Simulation summary

monoclinic O₈Sn₃Zn₂ (C2/m) by DFT (r2SCAN) → effective hole mass parallel to b 1.0 m_0, effective mass of holes at 3° to the a-axis 3.1 m_0
tetragonal K₂O₆TaV (P4mm) by DFT (r2SCAN) → nearest-neighbour bond length d(V–O) 1.63 Å, nearest-neighbour bond length d(Ta–O) 1.88 Å, nearest-neighbour bond length d(K–O) 2.72 Å
C10H9Cl2NO3 (P-1) by r2SCAN+rVV10 → me* at 9° from the (100) plane normal 2.1 m_0, electron effective mass at 9° from the b axis 5.9 m_0, electron mass 7° off the ab-plane normal 49 m_0
orthorhombic CrNiW (Imma), +2% (010) biaxial strain by DFT (r2SCAN) → d_max from Cr to its first coordination shell 2.397 Å, relative change in the (010) interplanar spacing -2.086 %
tetragonal PPt₈Sc₂ (P4/mmm) by SevenNet-l3i5 (machine-learned potential) → enthalpy of formation -0.92 eV per atom
hexagonal InS₂Sc (P6₃/mmc) by DFT (r2SCAN) → CBM effective mass 0.54 m_0
Nb12MoO33 (P1) by DFT (r2SCAN) (remark: signs depend on the cell's orientation) → Pockels coefficient r31 -0.59 pm/V, Pockels coefficient r41 -0.54 pm/V, Pockels coefficient r62 -0.37 pm/V, Pockels coefficient r53 0.36 pm/V, Pockels coefficient r21 0.34 pm/V, Pockels coefficient r11 -0.23 pm/V
hexagonal Ga₂MnY₆ (P6̄2m) by DFT (r2SCAN) → d ln M/d ln V 0.34, hydrostatic bulk modulus 53.9 GPa
monoclinic Bi₂CuO₁₂Sr₂Ti₃ (C2), (2 0 1) slab by DFT (r2SCAN) (remark: may be polar) → specific surface energy 0.97 J m-2
orthorhombic CaClCsFH (Pmmm) by hybrid DFT (HSE06) → GH 18.07 GPa, Young's modulus (Voigt–Reuss–Hill average) 45.08 GPa, Poisson's ratio (Hill) 0.247, polycrystalline P-wave velocity 4.159 km/s, transverse acoustic velocity vT in polycrystalline form 2.410 km/s, θD from the mean sound velocity 274.6 K
amorphous La55Si36Y9 oxynitride with 20% N by a learned potential → mass density 5.151 g/cc, total atomic number density 66.250 atoms/nm³, mean cation coordination number 5.876
monoclinic Cl₉Cs₃Pu₂Tl (C2/m) by hybrid DFT (HSE06) → computed band gap in one spin channel 5.06 eV